Calculated properties

1. NaNbSeS (P63mc, No. 186), 300 K: r²SCAN median heat-carrier speed in the least thermally conductive direction 1.4 km s⁻¹, median lifetime of phonons carrying heat along the worst-conducting direction 10 ps
2. ZnIn2TeS3 (P2/m, No. 10), 300 K: r2SCAN+rVV10 median heat-carrier speed in the least thermally conductive direction 1.3 km s⁻¹, median lifetime of phonons carrying heat along the worst-conducting direction 84 ps